Computed values

With DFT (r2SCAN), we obtain for monoclinic Hf6GeAs3P2 in C2/m, no. 12 a L* of 72, a color coordinate a* of 0.00, a CIE 1976 b* coordinate of 1 and a C* value in CIELAB color space of 1.
Calculations on orthorhombic ordered BaIn0.5Ga0.5 in Amm2, no. 38 with DFT (r2SCAN) yield a L* of 73, a color coordinate a* of -3, a CIE 1976 b* coordinate of 3 and a C* value in CIELAB color space of 4.
With DFT (r2SCAN), we obtain for monoclinic BiZr3 in P2_1/m, no. 11 a L* of 76, a color coordinate a* of 0.00, a CIE 1976 b* coordinate of 0.00 and a C* value in CIELAB color space of 0.00.
Calculations on orthorhombic Pt2HfScLa2 in Ibam, no. 72 with DFT (r2SCAN) yield a L* of 78, a color coordinate a* of -3, a CIE 1976 b* coordinate of 7 and a C* value in CIELAB color space of 8.
With DFT (r2SCAN), we obtain for cubic Pa7Te in Fm-3m, no. 225 a L* of 87, a color coordinate a* of 0.00, a CIE 1976 b* coordinate of 1 and a C* value in CIELAB color space of 1.
Calculations on hexagonal InIr2Mg4Si in P-6m2, no. 187 with DFT (r2SCAN) yield a L* of 76, a color coordinate a* of 6, a CIE 1976 b* coordinate of 7 and a C* value in CIELAB color space of 10.
With DFT (r2SCAN), we obtain for Cu3Au-type Ir3Pa a L* of 77, a color coordinate a* of -2, a CIE 1976 b* coordinate of 5 and a C* value in CIELAB color space of 5.
With DFT (r2SCAN), we obtain for Hf2MnPd in Fm-3m a L* of 78, a color coordinate a* of -1, a CIE 1976 b* coordinate of 7 and a C* value in CIELAB color space of 7.
With DFT (r2SCAN), we obtain for hexagonal AlCu3Ca2 in P6_3/mmc, no. 194 a L* of 85, a color coordinate a* of -2, a CIE 1976 b* coordinate of 7 and a C* value in CIELAB color space of 7.
Calculations on monoclinic PtSrAs2 in P2/m, no. 10 with DFT (r2SCAN) yield a L* of 71, a color coordinate a* of 2, a CIE 1976 b* coordinate of 4 and a C* value in CIELAB color space of 4.
With DFT (r2SCAN), we obtain for V5MoRu2 in I4/mmm a L* of 82, a color coordinate a* of 2, a CIE 1976 b* coordinate of 1 and a C* value in CIELAB color space of 2.
Calculations on tetragonal Fe2VNb in P4/mmm, no. 123 with DFT (r2SCAN) yield a L* of 78, a color coordinate a* of 2, a CIE 1976 b* coordinate of 1 and a C* value in CIELAB color space of 3.
Calculations on orthorhombic RhTbGe in Pnma, no. 62 with DFT (r2SCAN) yield a L* of 73, a color coordinate a* of -1, a CIE 1976 b* coordinate of 2 and a C* value in CIELAB color space of 3.
With DFT (r2SCAN), we obtain for hexagonal Fe3CaGe2 in P6_3/mmc, no. 194 a L* of 76, a color coordinate a* of 3, a CIE 1976 b* coordinate of 8 and a C* value in CIELAB color space of 9.
Calculations on AgIn6Sn2 in C2/m with DFT (r2SCAN) yield a L* of 93, a color coordinate a* of 0.00, a CIE 1976 b* coordinate of 0.00 and a C* value in CIELAB color space of 0.00.
With DFT (r2SCAN), we obtain for Sc2Pd6B in P4/mmm a L* of 82, a color coordinate a* of -4, a CIE 1976 b* coordinate of 4 and a C* value in CIELAB color space of 5.
Calculations on V4WMn5 in P4/mmm with DFT (r2SCAN) yield a L* of 75, a color coordinate a* of 1, a CIE 1976 b* coordinate of -1 and a C* value in CIELAB color space of 1.
Calculations on orthorhombic Y2LaS4 in Cmcm, no. 63 with DFT (r2SCAN) yield a L* of 41, a color coordinate a* of -1, a CIE 1976 b* coordinate of -9 and a C* value in CIELAB color space of 9.
With DFT (r2SCAN), we obtain for cubic RhMg3Sr in Pm-3m, no. 221 a L* of 72, a color coordinate a* of 2, a CIE 1976 b* coordinate of -4 and a C* value in CIELAB color space of 5.
Calculations on Heusler MnRh2Ge in Fm-3m, no. 225 with DFT (r2SCAN) yield a L* of 73, a color coordinate a* of 0.00, a CIE 1976 b* coordinate of 3 and a C* value in CIELAB color space of 3.
Calculations on monoclinic CuLaGe3 in P2/m, no. 10 with DFT (r2SCAN) yield a L* of 79, a color coordinate a* of 1, a CIE 1976 b* coordinate of 1 and a C* value in CIELAB color space of 1.
With DFT (r2SCAN), we obtain for tetragonal RuNiLaB2 in I-4m2, no. 119 a L* of 77, a color coordinate a* of -1, a CIE 1976 b* coordinate of 6 and a C* value in CIELAB color space of 6.
With DFT (r2SCAN), we obtain for tetragonal CuZrSi2 in I4/mmm, no. 139 a L* of 77, a color coordinate a* of 1, a CIE 1976 b* coordinate of -1 and a C* value in CIELAB color space of 2.
With DFT (r2SCAN), we obtain for orthorhombic Al9Ga2Zr4Si in Pmmm, no. 47 a L* of 81, a color coordinate a* of -1, a CIE 1976 b* coordinate of 2 and a C* value in CIELAB color space of 2.